Simulation summary

With ensemble Monte Carlo (on r2SCAN's valleys corrected by HSE06), we obtain for ordered Mg0.5Cd0.5GeAs2 (I-4, #82) a (v_peak − vd(2E_peak))/v_peak for electrons of 28 %, an electron vd,max of 1.93 10⁷ cm/s, an applied field needed to bring electrons to 90% of their highest drift velocity of 3.5 kV/cm, an electron drift mobility in the field direction from Monte Carlo simulation of 6900 cm²/(V s), an electric field at peak electron drift velocity of 5.0 kV/cm and an average electron energy at 100 kV/cm of 0.637 eV.

With r2SCAN, we obtain for FePd4Cu3 (P4/mmm) a G of 52.1 GPa, an E of 142 GPa, a negative ratio of transverse to axial strain of 0.37, a theoretical density of 10.4 g/cm³, a bulk modulus of 176 GPa and a universal anisotropy of 5.5.

With r2SCAN, we obtain for Sc2HfZn3 (P-3m1, #164) a cell volume per atom of 18.1 Å³ per atom.

With r2SCAN+U+rVV10, we obtain for Rb2AgCrCl6 (Fm-3m, #225) a hull distance of 0.0 meV/atom and a theoretical density of 3.59 g/cm³.

With r2SCAN, we obtain for Ag3Cu4 (Fmmm, #69) a lattice constant a of 4.028 Å, a lattice constant b of 4.033 Å, a lattice parameter c of 24.12 Å, a theoretical density of 9.793 g/cm³, a ⟨dNN⟩ of 2.586 Å and a Cu–neighbour distance averaged over the 8 closest atoms of 2.523 Å.

Calculations on a missing indium atom in calcium indate (CaIn2O4) (Fd-3m, #227) (defect formation energy minimized over growth conditions) with r2SCAN with HSE06 band edges yield a defect formation energy at the valence band maximum (q = +2) of 4.71 eV, a defect formation energy at the valence band maximum (q = +1) of 5.06 eV, a defect formation energy at the valence band maximum (q = 0) of 6.22 eV, a defect formation energy at the valence band maximum (q = -2) of 9.13 eV and a defect formation energy at the valence band maximum (q = -3) of 11.46 eV.

Calculations on ScInSe2 (R-3m, #166) with r2SCAN yield a theoretical density of 5.17 g/cm³ and a crystal binding energy relative to isolated atoms of 4.23 eV/atom.

With PET-OMAD-S (machine-learned potential), we obtain for MgZn2S3 (P3m1, #156) (at 2 GPa) an average κL at room temperature of 17.53 W/(m·K), a lattice thermal conductivity perpendicular to the c axis at room temperature of 19.35 W/(m·K), a c-axis lattice thermal conductivity at room temperature of 13.88 W/(m·K) and an average lattice thermal conductivity of the isotopically pure crystal at room temperature of 18.38 W/(m·K).

With r2SCAN with HSE06 band edges, we obtain for interstitial H in xenotime YPO4 (I41/amd) (in the growth that favours it most) a midgap formation energy of 2.16 eV.

With r2SCAN with HSE06 band edges, we obtain for a nitrogen-on-silicon antisite defect in SrSi7N10 (Pc, #7) (2a position with (x, y, z) = (0.65, 0.38, 0.28)) (remark: further charges may be stable) a (1+/0) thermodynamic transition level above the valence band edge of 1.32 eV, a donor ionization energy (1+/0) of 4.00 eV, an acceptor ionization energy (0/1−) of 2.63 eV, a (0/1−) thermodynamic transition level below the conduction band edge of 2.69 eV, a (1−/2−) thermodynamic transition level above the valence band edge of 3.17 eV and a (1−/2−) thermodynamic transition level below the conduction band edge of 2.16 eV.

With r2SCAN, we obtain for TiTaNb2Mo4 (R-3m, #166) (using the TiTaW2Mo4 cell parameters) a density of states N(E) averaged over approximately EF ± 0.2 eV of 0.872 states/eV per atom.

Calculations on PbCdS2 (P3m1, #156) with rVV10 yield an enthalpy of formation of -0.60 eV/atom.